[DFT-r2SCAN] trigonal ScAl2Si2 (scandium aluminum silicide) (P-3m1): cell volume (Z = 1) = 92.24 Å³
[HSEsol] monoclinic AgBi3O6 (silver bismuth oxide) (P2/m): conventional cell volume = 148.4 Å³, number of atoms in the cell = 10
[DFT-r2SCAN] Cu3Ag (P4/nmm): volume of the conventional unit cell = 103.4 Å³, number of atoms in the cell = 8
[DFT-r2SCAN] orthorhombic Mg-Pd-Au-Zn compound Mg3Pd5AuZn3 (Imm2): unit cell volume (Z = 2) = 358.9 Å³
[DFT-PBEsol] tetragonal Ta-V-Mo compound Ta8VMo3 (I4mm): unit-cell volume = 399.1 Å³, number of atoms in the cell = 24
[DFT-HSE06] Li10Hf2MoN8 (P21/m): cell volume (Z = 2) = 413.7 Å³, volume per atom = 9.850 Å³
[DFT-PBEsol] monoclinic TaNbO5 (tantalum niobium oxide) (P2/m): conventional cell volume (Z = 2) = 171.4 Å³
[DFT-PBEsol] monoclinic Sr2Ir2Si (strontium iridium silicide) (C2/c): unit cell volume (Z = 4) = 435.0 Å³